Within PBEsol+DMFT, MoV₂N (C2/m, no. 12) is found to have a Sommerfeld coefficient γ of 8.960 mJ/(mol K²). Ti₄Ga₂CN (P3̄m1, no. 164) was studied in PBEsol+DMFT, where its Sommerfeld coefficient γ equals 11.040 mJ/(mol K²). Within PBEsol+DMFT, VPd2Cu (P4/mmm) is found to have a Sommerfeld coefficient γ of 12.760 mJ/(mol K²). Within PBEsol+DMFT, TaCrIr₁₀ (C2/m, no. 12) is found to have a Sommerfeld coefficient γ of 29.05 mJ/(mol K²). Within PBEsol+DMFT, PtPd₃As (C2/m, no. 12) is found to have a Sommerfeld coefficient γ of 4.960 mJ/(mol K²). Within PBEsol+DMFT, TiNi₆Ga (P4/mmm, no. 123) (lattice parameters set to CoNi₆Ga values) is found to have a Sommerfeld coefficient γ of 18.936 mJ/(mol K²). Within PBEsol+DMFT, Pd₃Te₂ (Ibam, no. 72) is found to have a Sommerfeld coefficient γ of 6.340 mJ/(mol K²). ScMoSnN (P6̄m2, no. 187) was studied in PBEsol+DMFT, where its Sommerfeld coefficient γ equals 4.048 mJ/(mol K²). Ti₈Mo₂NiPt (I4/mmm, no. 139) was studied in PBEsol+DMFT, where its Sommerfeld coefficient γ equals 41.18 mJ/(mol K²). Within PBEsol+DMFT, TiWCo9Cu (R3m) (-0.75% uniaxial strain along [1-100]) is found to have a Sommerfeld coefficient γ of 94.15 mJ/(mol K²). Within PBEsol+DMFT, Zr₂Co₂Al (Immm, no. 71) is found to have a Sommerfeld coefficient γ of 13.515 mJ/(mol K²). ZrNi5As (P4/mmm) (on the lattice of ZrPd5As) was studied in PBEsol+DMFT, where its Sommerfeld coefficient γ equals 17.010 mJ/(mol K²). Sc₃Ru₂Ga (P4/mmm, no. 123) was studied in PBEsol+DMFT, where its Sommerfeld coefficient γ equals 8.106 mJ/(mol K²). Within PBEsol+DMFT, MoIr2Co (Cmcm) (+0.75% biaxial strain in the (001) plane) is found to have a Sommerfeld coefficient γ of 12.172 mJ/(mol K²). NbS (P6̄m2, no. 187) was studied in PBEsol+DMFT, where its Sommerfeld coefficient γ equals 3.682 mJ/(mol K²). WTa₂VC₃ (R3m, no. 160) was studied in PBEsol+DMFT, where its Sommerfeld coefficient γ equals 7.448 mJ/(mol K²). Ti₆Al₂C (Fm3̄m, no. 225) was studied in PBEsol+DMFT, where its Sommerfeld coefficient γ equals 68.679 mJ/(mol K²). FeRh₂S₄ (P1̄, no. 2) was studied in PBEsol+DMFT, where its Sommerfeld coefficient γ equals 21.091 mJ/(mol K²). ZrNi₄S₄ (I4̄2m, no. 121) was studied in PBEsol+DMFT, where its Sommerfeld coefficient γ equals 61.173 mJ/(mol K²). Within PBEsol+DMFT, CrNi5 (P-62m) is found to have a Sommerfeld coefficient γ of 47.118 mJ/(mol K²). ZrFe₄Ge₂ (P4₂/mnm, no. 136) was studied in PBEsol+DMFT, where its Sommerfeld coefficient γ equals 53.186 mJ/(mol K²). Mg₅RhZn (P4/mmm, no. 123) was studied in PBEsol+DMFT, where its Sommerfeld coefficient γ equals 7.119 mJ/(mol K²). Within PBEsol+DMFT, Ta2NiPt (Pmm2) (at 2 GPa) is found to have a Sommerfeld coefficient γ of 10.616 mJ/(mol K²). TiCoGe (P6̄2m, no. 189) (under uniaxial strain of -2.4% in the [112̄0] direction) was studied in PBEsol+DMFT, where its Sommerfeld coefficient γ equals 8.073 mJ/(mol K²).